Simulation summary

Calculations on ScZr$_{2}$NiCu$_{2}$Ga$_{3}$ (Amm2) with r2SCAN yield a nearest neighbours (Cu–Ga) of 2.51 Å, a nearest neighbours (Ni–Ga) of 2.51 Å, a nearest neighbours (Sc–Ni) of 2.67 Å and a nearest neighbours (Zr–Ni) of 2.68 Å.
Calculations on Ca2GaSn (P21/m) with r2SCAN yield a nearest neighbours (Ga–Sn) of 2.76 Å and a nearest neighbours (Ca–Ga) of 3.20 Å.
With r2SCAN+U, we obtain for V(PO4)F (P-1) a nearest neighbours (P–O) of 1.51 Å, a nearest neighbours (V–O) of 1.84 Å and a nearest neighbours (V–F) of 1.94 Å.
With r2SCAN+rVV10, we obtain for CPO$_{2}$NF$_{2}$ (I$\bar{4}$) a nearest neighbours (C–O) of 1.15 Å, a nearest neighbours (C–N) of 1.22 Å, a nearest neighbours (P–O) of 1.45 Å and a nearest neighbours (P–F) of 1.53 Å.
Calculations on HfZn$_{5}$ (Cmmm) with r2SCAN yield a nearest neighbours (Zn–Zn) of 2.55 Å and a nearest neighbours (Hf–Zn) of 2.78 Å.
Calculations on GeS2 (P42/nmc) with r2SCAN+rVV10 yield a nearest neighbours (Ge–S) of 2.24 Å.
With r2SCAN, we obtain for Ni$_{2}$RhPt$_{3}$ (Cmmm) a nearest neighbours (Ni–Pt) of 2.61 Å and a nearest neighbours (Ni–Rh) of 2.71 Å.
Calculations on Rb2PuF7 (C2/c) with r2SCAN+U yield a nearest neighbours (Pu–F) of 2.13 Å and a nearest neighbours (Rb–F) of 2.79 Å.
With r2SCAN, we obtain for Sr$_{2}$Rh$_{4}$ZnGe$_{3}$ (P$\bar{4}$m2) a nearest neighbours (Rh–Ge) of 2.48 Å, a nearest neighbours (Rh–Zn) of 2.51 Å and a nearest neighbours (Sr–Rh) of 3.26 Å.
Calculations on Mg$_{5}$Ir (C2/m) with r2SCAN yield a nearest neighbours (Mg–Ir) of 2.66 Å and a nearest neighbours (Mg–Mg) of 2.93 Å.
Calculations on CaYNi$_{2}$In$_{4}$ (Amm2) with r2SCAN yield a nearest neighbours (Ni–In) of 2.65 Å, a nearest neighbours (Ca–Ni) of 2.92 Å and a nearest neighbours (Y–Ni) of 2.92 Å.
Calculations on C$_{11}$H$_{11}$N$_{3}$S$_{2}$ (P$\bar{1}$) with r2SCAN+rVV10 yield a nearest neighbours (H–N) of 1.03 Å, a nearest neighbours (C–H) of 1.08 Å, a nearest neighbours (C–N) of 1.31 Å, a nearest neighbours (C–C) of 1.36 Å and a nearest neighbours (C–S) of 1.68 Å.
Calculations on DyTmO$_{2}$(CN$_{2}$) (P3m1) with r2SCAN yield a nearest neighbours (C–N) of 1.23 Å, a nearest neighbours (Tm–O) of 2.19 Å and a nearest neighbours (Dy–O) of 2.21 Å.
With r2SCAN, we obtain for Ba$_{2}$Ta$_{15}$O$_{32}$ (R$\bar{3}$) a nearest neighbours (Ta–O) of 1.90 Å and a nearest neighbours (Ba–O) of 2.91 Å.
With r2SCAN, we obtain for Na$_{2}$Li$_{2}$P$_{2}$S$_{6}$ (C2/m) a nearest neighbours (P–S) of 2.02 Å, a nearest neighbours (Li–S) of 2.57 Å and a nearest neighbours (Na–S) of 2.85 Å.
With r2SCAN, we obtain for LaPd$_{2}$Zn$_{3}$ (P6/mmm) a nearest neighbours (Pd–Zn) of 2.65 Å and a nearest neighbours (La–Pd) of 3.12 Å.